Calculated properties

When CoV3(PO4)4 (space group P1) is calculated with r2SCAN+U, the G is 51.8 GPa, the Young's modulus (Y) is 118 GPa, the Poisson's coefficient ν is 0.14, the calculated density is 3.60 g cm⁻³, the bulk modulus is 55.0 GPa and the universal elastic anisotropy index is 0.32. When Ni6Zn2B (space group Fm-3m) is calculated with r2SCAN meta-GGA, the unscreened free-carrier plasma energy ħω_p is 3.19 eV, the lowest volume plasmon energy Ep is 15.87 eV, the −ε1/ε2 at 633 nm is 0.59, the solar absorptance of an opaque sample is 36 %, the daylight transmittance of a 10 nm film is 30 % and the interband ε2 averaged over 800–2500 nm is 58. We ran PBEsol, at 300 K with vibrations on Ta2Co6B (space group Fm-3m) and found that its atomic volume at room temperature with phonon contributions (PBEsol) is 11.03 A^3/atom. We ran HSE06 hybrid DFT on Ta2MoSi6 (space group C222) and found that its calculated band gap is 0.0 eV. When the (001) surface plane of TaV2O6 (space group P42/mnm) (outermost layer VO2, subsurface TaO2) is calculated with r2SCAN meta-GGA, the sphere-integrated magnetic moment of the topmost vanadium atoms is 0.97 μ_B. When a P63/mmc Pr(0001)/Fd-3m MgAl2O4(111) stack is calculated with r2SCAN+rVV10 (remark: this method failed a lab check: work of separation), the interfacial work of separation is 2.77 J/m2. We ran r2SCAN meta-GGA on the (103) surface plane of Magnéli phase V7O13 (outermost layer 2 O, subsurface O, O and O) and found that its surface formation energy is 0.8 J/m2. When Y2Ni2Pt5Zn (space group P4/mbm) is calculated with r2SCAN meta-GGA, the volume is 16 A^3/atom.